Calculated properties

SrSn4Se8 (space group R-3m); r2SCAN+rVV10; energy above the hull (EAH): 84 meV/atom; crystal binding energy relative to isolated atoms: 3.54 eV/atom; N(EF): 0.40 per eV per atom; Sommerfeld constant without mass enhancement: 12.3 mJ/(mol K²); density ρ: 5.01 g/cm3; energy of formation including the spin-orbit interaction: -0.659 eV/atom
orthorhombic Au₃Ga₂Al (space group #59); r²SCAN; energy above the hull (EAH): 39 meV/atom; crystal binding energy relative to isolated atoms: 3.50 eV/atom; N(EF): 0.28 per eV per atom; Sommerfeld constant without mass enhancement: 4.02 mJ/(mol K²); density ρ: 12.06 g/cm3; energy of formation including the spin-orbit interaction: -0.261 eV/atom
monoclinic La₆SbAs₂P₃ (space group #12); r2SCAN+rVV10; energy above the hull (EAH): 22 meV/atom; crystal binding energy relative to isolated atoms: 5.50 eV/atom; N(EF): 0.04 per eV per atom; Sommerfeld constant without mass enhancement: 1.2 mJ/(mol K²); density ρ: 5.64 g/cm3; energy of formation including the spin-orbit interaction: -1.756 eV/atom
hexagonal TmZr₂ (space group #191); r2SCAN, quasi-harmonic to first order, at constant pressure, with the electrons' part, if any; CP (r²SCAN, T = 300 K): 75.6 J/(mol K)